[r2SCAN+rVV10] CsK2HgCl5 (space group #71): electron occupation of the 3p subshell per chlorine atom = 5.7, VBM-referenced center of mass of the occupied Cl 3p partial DOS = -1.56 eV
[r2SCAN+U] Li2CdMnF6 (space group #146): electron occupation of the 4d subshell per cadmium atom = 10, VBM-referenced center of mass of the occupied Cd 4d partial DOS = -6.87 eV, electron occupation of the 3d subshell per manganese atom = 5.1, VBM-referenced center of mass of the occupied Mn 3d partial DOS = -1.54 eV, electron occupation of the 2p subshell per fluorine atom = 5.8, VBM-referenced center of mass of the occupied F 2p partial DOS = -3.88 eV
[r2SCAN+U] NaUBr5 (space group #15): electron occupation of the 6d subshell per uranium atom = 2.2, electron occupation of the 5f subshell per uranium atom = 2.8, VBM-referenced center of mass of the occupied U 5f partial DOS = -0.55 eV, electron occupation of the 4p subshell per bromine atom = 5.3, VBM-referenced center of mass of the occupied Br 4p partial DOS = -1.64 eV
[r2SCAN] MnFeSb (space group #62): electron occupation of the 3d subshell per manganese atom = 5.6, centroid of the occupied Mn 3d PDOS (EF = 0) = -3.33 eV, electron occupation of the 3d subshell per iron atom = 6.9, centroid of the occupied Fe 3d PDOS (EF = 0) = -2.60 eV, electron occupation of the 5s subshell per antimony atom = 1.7, centroid of the occupied Sb 5s PDOS (EF = 0) = -10.35 eV
[r2SCAN+rVV10] C11H12O5 (space group #2): electron occupation of the 2p subshell per carbon atom = 2.6, VBM-referenced center of mass of the occupied C 2p partial DOS = -4.88 eV, electron occupation of the 1s subshell per hydrogen atom = 0.7, VBM-referenced center of mass of the occupied H 1s partial DOS = -4.93 eV, electron occupation of the 2p subshell per oxygen atom = 4.5, VBM-referenced center of mass of the occupied O 2p partial DOS = -3.74 eV
[r2SCAN+rVV10] Rb2Hg(CN)4 (space group #227): electron occupation of the 2p subshell per nitrogen atom = 3.6, VBM-referenced center of mass of the occupied N 2p partial DOS = -1.74 eV
[r2SCAN+U] CaCrNpO6 (space group #163): electron occupation of the 2p subshell per oxygen atom = 4.7, VBM-referenced center of mass of the occupied O 2p partial DOS = -3.37 eV
[r2SCAN] Ca3Pd2Zn9 (space group #71): electron occupation of the 4d subshell per palladium atom = 9.6, centroid of the occupied Pd 4d PDOS (EF = 0) = -3.11 eV, electron occupation of the 3d subshell per zinc atom = 10, centroid of the occupied Zn 3d PDOS (EF = 0) = -7.46 eV
[r2SCAN] LaPdBeN (space group P4/nmm): electron occupation of the 2p subshell per nitrogen atom = 4.0, centroid of the occupied N 2p PDOS (EF = 0) = -3.30 eV
[r2SCAN] La7RuPt4 (space group #8): electron occupation of the 5d subshell per lanthanum atom = 2.1, centroid of the occupied La 5d PDOS (EF = 0) = -2.29 eV, electron occupation of the 4f subshell per lanthanum atom = 0.2, centroid of the occupied La 4f PDOS (EF = 0) = -2.30 eV, electron occupation of the 4d subshell per ruthenium atom = 7.5, centroid of the occupied Ru 4d PDOS (EF = 0) = -1.94 eV
[r2SCAN] CsRe6S8Br3 (space group #14): electron occupation of the 4p subshell per bromine atom = 5.4, VBM-referenced center of mass of the occupied Br 4p partial DOS = -2.23 eV
[r2SCAN] CaTi(PO4)2 (space group #15): electron occupation of the 3d subshell per titanium atom = 1.9, VBM-referenced center of mass of the occupied Ti 3d partial DOS = -3.87 eV, electron occupation of the 3p subshell per phosphorus atom = 1.0, VBM-referenced center of mass of the occupied P 3p partial DOS = -4.95 eV, electron occupation of the 2p subshell per oxygen atom = 5.0, VBM-referenced center of mass of the occupied O 2p partial DOS = -2.71 eV